Within r²SCAN, Ti4Pd2Zn (space group R-3m, rhombohedral) is found to have a ΔE_hull of 54 meV atom⁻¹, a cohesive energy Ec of 4.45 eV per atom, a density of states at the Fermi level of 0.59 per eV per atom, an unenhanced Sommerfeld coefficient γ of 9.80 mJ/(mol K²) and a mass density of 7.17 g/cc.
ZrPd2Al (space group P6_3/mmc, hexagonal) was studied in PBEsol+DMFT, where its Sommerfeld coefficient equals 6.948 mJ/(mol K²).
V2CrNi6 (space group C2/m, monoclinic) was studied in r²SCAN, where its ΔE_hull equals 94 meV atom⁻¹, its cohesive energy Ec equals 4.63 eV per atom, its density of states at the Fermi level equals 0.84 per eV per atom, its unenhanced Sommerfeld coefficient γ equals 17.91 mJ/(mol K²) and its mass density equals 8.33 g/cc.
Within a learned potential, quasi-harmonic to first order, at constant pressure, on a structure that the potential relaxed and DFT didn't, ScNiSi (space group Pnma, orthorhombic) is found to have a molar heat capacity Cp at 300 K using a machine-learning force field of 67.8 J/(mol K).